Calculated properties

Compound & Space group & Theory & Result \\
\hline
Ti2Cr3 intermetallic & I4/mmm, #139 & SevenNet-0 (machine-learned potential) & unit cell volume 134.9 Å³; number of formula units Z 2 \\
MgAu2 intermetallic & I4/mmm, #139 & r2SCAN meta-GGA & unit cell volume (6 atoms) 105.4 Å³ \\
BaLuPd2Ga2 intermetallic & P-3m1, #164 & optB88-vdW & unit cell volume 137.6 Å³; number of atoms in the cell 6 \\
rock-salt ScBi & Fm-3m & r2SCAN meta-GGA & unit cell volume 217.2 Å³; number of atoms in the cell 8 \\
trigonal Mg3Sb2 & - & PET-MAD-S 1.6 (machine-learned potential) & unit cell volume (Z = 1) 130.5 Å³ \\
scandium niobium sulfide (ScNbS4) & C2/m, #12 & GGA-PBEsol & unit cell volume 567.7 Å³; number of atoms in the cell 24; volume per atom 23.65 Å³ \\
copper yttrium chloride (CuYCl4) & I-4, #82 & r2SCAN meta-GGA & unit cell volume 339.3 Å³; number of formula units Z 2 \\
V5Au7 intermetallic & C2/m, #12 & GGA-PBEsol & unit cell volume 368.1 Å³; number of atoms in the cell 24 \\
BiSCl & P63mc, #186 & r²SCAN+rVV10 & unit cell volume 168.0 Å³; number of formula units Z 2 \\
cadmium indium selenide (CdIn2Se4) & P-42m, #111 & MACE-MPA-0 (machine-learned potential) & unit cell volume (7 atoms) 215.7 Å³ \\
barium indium oxide (Ba4InO) & Cmcm, #63 & r²SCAN+rVV10 & unit cell volume (Z = 4) 875.8 Å³; volume per atom 36.49 Å³ \\
CaTh3As4 & Pm-3m & r2SCAN meta-GGA & unit cell volume 216.9 Å³; number of formula units Z 1 \\